Calculated properties

lead zirconium tin oxide Pb$_{3}$Zr$_{2}$SnO$_{9}$ in Cm | LAK | unit cell volume 444.8 Å³ | number of atoms in the cell 30
CaCuOS in P6$_{3}$mc | MACE-MPA-0 (machine-learned potential) | unit cell volume (8 atoms) 133.0 Å³ | volume per atom 16.62 Å³
BaZrIn$_{3}$Sn$_{3}$ intermetallic in P4mm | SevenNet-0 (machine-learned potential) (remark: doubtful: it relaxed to a cell whose proportions differ from the given one's by over 8%) | unit cell volume 221.8 Å³ | number of formula units Z 1
rhodium iridium antimonide Rh$_{2}$IrSb in I4/mmm | HISS | unit cell volume (Z = 2) 119.0 Å³ | volume per atom 14.87 Å³